{"formula": "CaRhBi", "sg": "Pnma", "xc": "r2SCAN meta-GGA", "density ρ [g/cm^3]": 8.43, "decomposition energy ΔE_d (compound minus competing phases) [meV per atom]": 20, "cohesive energy (E_coh) [eV atom⁻¹]": 3.92, "Fermi-level density of states [per eV per atom]": 0.51}
{"formula": "ClInO3Te", "sg": "P21/c", "xc": "r2SCAN+rVV10", "density ρ [g/cm^3]": 5.51, "decomposition energy ΔE_d (compound minus competing phases) [meV per atom]": -24, "cohesive energy (E_coh) [eV atom⁻¹]": 3.97}
{"formula": "Na2NiO2", "sg": "Cmc21", "xc": "r2SCAN+rVV10", "density ρ [g/cm^3]": 3.95, "decomposition energy ΔE_d (compound minus competing phases) [meV per atom]": -60, "cohesive energy (E_coh) [eV atom⁻¹]": 3.98}
{"formula": "Gd2GeO8W", "sg": "I-4", "xc": "r2SCAN meta-GGA", "density ρ [g/cm^3]": 7.83, "cohesive energy (E_coh) [eV atom⁻¹]": 6.47}
{"formula": "Cs4BeAs2", "sg": "R-3m", "xc": "r2SCAN meta-GGA", "density ρ [g/cm^3]": 3.77, "cohesive energy (E_coh) [eV atom⁻¹]": 2.31}
{"formula": "GdCd2", "sg": "P6/mmm", "xc": "r2SCAN meta-GGA", "density ρ [g/cm^3]": 8.59, "decomposition energy ΔE_d (compound minus competing phases) [meV per atom]": -47, "cohesive energy (E_coh) [eV atom⁻¹]": 2.42, "Fermi-level density of states [per eV per atom]": 0.61}
{"formula": "Ca2Fe3O8", "sg": "C2", "xc": "r2SCAN+U", "density ρ [g/cm^3]": 4.03, "decomposition energy ΔE_d (compound minus competing phases) [meV per atom]": 60}
{"formula": "RbHoS2", "sg": "R-3m", "xc": "r2SCAN+rVV10", "density ρ [g/cm^3]": 4.91, "decomposition energy ΔE_d (compound minus competing phases) [meV per atom]": -205}
{"formula": "AlNZr3", "sg": "Cmcm", "xc": "rev-vdW-DF2", "density ρ [g/cm^3]": 6.03, "decomposition energy ΔE_d (compound minus competing phases) [meV per atom]": -36, "Fermi-level density of states [per eV per atom]": 0.62}
{"formula": "Gd5NaS8", "sg": "I-4", "xc": "GGA-PBE", "density ρ [g/cm^3]": 5.92, "cohesive energy (E_coh) [eV atom⁻¹]": 5.15}
{"formula": "Co2SiSe4", "sg": "Pban", "xc": "r2SCAN+rVV10", "density ρ [g/cm^3]": 4.56, "cohesive energy (E_coh) [eV atom⁻¹]": 3.99}
{"formula": "H4P2S2", "sg": "C2/c", "xc": "r2SCAN+D4", "density ρ [g/cm^3]": 1.53, "decomposition energy ΔE_d (compound minus competing phases) [meV per atom]": 110}
{"formula": "BeCrMnS4", "sg": "Pnma", "xc": "r2SCAN meta-GGA", "density ρ [g/cm^3]": 3.44, "decomposition energy ΔE_d (compound minus competing phases) [meV per atom]": 74, "cohesive energy (E_coh) [eV atom⁻¹]": 4.19, "Fermi-level density of states [per eV per atom]": 0.34}
{"formula": "ClN9O31Zn5", "sg": "P1", "xc": "r2SCAN+rVV10", "density ρ [g/cm^3]": 3.21, "cohesive energy (E_coh) [eV atom⁻¹]": 3.64}
{"formula": "GaLi2Zn", "sg": "R-3m", "xc": "r2SCAN+rVV10", "density ρ [g/cm^3]": 4.39, "decomposition energy ΔE_d (compound minus competing phases) [meV per atom]": 6, "cohesive energy (E_coh) [eV atom⁻¹]": 2.31, "Fermi-level density of states [per eV per atom]": 0.22}
{"formula": "SnF3", "sg": "Fm-3m", "xc": "r2SCAN+rVV10", "density ρ [g/cm^3]": 3.58, "decomposition energy ΔE_d (compound minus competing phases) [meV per atom]": 64, "cohesive energy (E_coh) [eV atom⁻¹]": 4.11}
{"formula": "CaZn2Ge2", "sg": "I4/mmm", "xc": "r2SCAN meta-GGA", "density ρ [g/cm^3]": 5.47, "decomposition energy ΔE_d (compound minus competing phases) [meV per atom]": 22, "cohesive energy (E_coh) [eV atom⁻¹]": 2.93, "Fermi-level density of states [per eV per atom]": 0.21}
{"formula": "AsHfOs", "sg": "P-62m", "xc": "r2SCAN meta-GGA", "density ρ [g/cm^3]": 15.11, "decomposition energy ΔE_d (compound minus competing phases) [meV per atom]": 147, "cohesive energy (E_coh) [eV atom⁻¹]": 6.40, "Fermi-level density of states [per eV per atom]": 0.62}
{"formula": "CoScSi", "sg": "P63/mmc", "xc": "r2SCAN meta-GGA", "density ρ [g/cm^3]": 4.98, "decomposition energy ΔE_d (compound minus competing phases) [meV per atom]": 150, "cohesive energy (E_coh) [eV atom⁻¹]": 5.11, "Fermi-level density of states [per eV per atom]": 0.44}
{"formula": "Mn3Ni", "sg": "Fm-3m", "xc": "r2SCAN meta-GGA", "density ρ [g/cm^3]": 6.99, "decomposition energy ΔE_d (compound minus competing phases) [meV per atom]": 28, "cohesive energy (E_coh) [eV atom⁻¹]": 3.70, "Fermi-level density of states [per eV per atom]": 0.69}
{"formula": "CuF6NaNi", "sg": "R3", "xc": "r2SCAN meta-GGA", "density ρ [g/cm^3]": 4.04, "cohesive energy (E_coh) [eV atom⁻¹]": 3.86}
{"formula": "Li3MgO5Os", "sg": "C2/c", "xc": "r2SCAN meta-GGA", "density ρ [g/cm^3]": 5.82, "cohesive energy (E_coh) [eV atom⁻¹]": 4.89}
{"formula": "B2Mn3Pt", "sg": "Amm2", "case": "spin polarization neglected", "xc": "r2SCAN meta-GGA", "density ρ [g/cm^3]": 10.46, "cohesive energy (E_coh) [eV atom⁻¹]": 4.38, "Fermi-level density of states [per eV per atom]": 1.03}
{"formula": "Be3RhZn2", "sg": "R-3m", "xc": "r2SCAN meta-GGA", "density ρ [g/cm^3]": 6.51, "decomposition energy ΔE_d (compound minus competing phases) [meV per atom]": 100, "cohesive energy (E_coh) [eV atom⁻¹]": 3.56, "Fermi-level density of states [per eV per atom]": 0.21}